Computed values

strained cells' levels (r2SCAN, without spin-orbit coupling) predicts that Cu2Mg3(AsO4)4 [P1] has a conduction-band deformation potential of 1.4 eV.
strained cells' levels (r2SCAN, without spin-orbit coupling) gives wurtz-stannite Li2CdSnS4 a conduction-band deformation potential of 2.0 eV.